Computed values

Formula; Space group; Theory; Remark; Result
Sr2Nb2O7; Cmc21; r2SCAN meta-GGA; signs depend on the cell's orientation; "piezoelectric matrix element e15 (stress-charge form) -1.51 C m⁻²; piezoelectric matrix element e24 (stress-charge form) 0.85 C m⁻²; piezoelectric matrix element e31 (stress-charge form) 0.90 C m⁻²; piezoelectric matrix element e32 (stress-charge form) 0.25 C m⁻²; piezoelectric matrix element e33 (stress-charge form) -2.90 C m⁻²"
orthorhombic Sr2YCu2MnO7; Ima2; r²SCAN+U and PBEsol+U; signs depend on the cell's orientation; "piezoelectric matrix element e15 (stress-charge form) -0.12 C m⁻²; piezoelectric matrix element e24 (stress-charge form) -0.11 C m⁻²; piezoelectric matrix element e31 (stress-charge form) -0.40 C m⁻²; piezoelectric matrix element e32 (stress-charge form) 0.10 C m⁻²; piezoelectric matrix element e33 (stress-charge form) 0.05 C m⁻²"
CsNdNb2O7; Pmc21; r2SCAN meta-GGA; signs depend on the cell's orientation; "piezoelectric matrix element e15 (stress-charge form) 0.02 C m⁻²; piezoelectric matrix element e24 (stress-charge form) 1.77 C m⁻²; piezoelectric matrix element e31 (stress-charge form) 0.05 C m⁻²; piezoelectric matrix element e32 (stress-charge form) 0.00 C m⁻²; piezoelectric matrix element e33 (stress-charge form) 1.16 C m⁻²"
Cd4ZnS5; R3m; r2SCAN meta-GGA; signs depend on the cell's orientation; "piezoelectric matrix element e15 (stress-charge form) -0.17 C m⁻²; piezoelectric matrix element e22 (stress-charge form) -0.18 C m⁻²; piezoelectric matrix element e31 (stress-charge form) -0.16 C m⁻²; piezoelectric matrix element e33 (stress-charge form) 0.29 C m⁻²"
monoclinic indium metaphosphate; Cc; r2SCAN meta-GGA; signs depend on the cell's orientation; "piezoelectric matrix element e11 (stress-charge form) 0.09 C m⁻²; piezoelectric matrix element e12 (stress-charge form) 0.13 C m⁻²; piezoelectric matrix element e13 (stress-charge form) 0.12 C m⁻²; piezoelectric matrix element e15 (stress-charge form) 0.04 C m⁻²; piezoelectric matrix element e24 (stress-charge form) -0.17 C m⁻²; piezoelectric matrix element e26 (stress-charge form) -0.05 C m⁻²"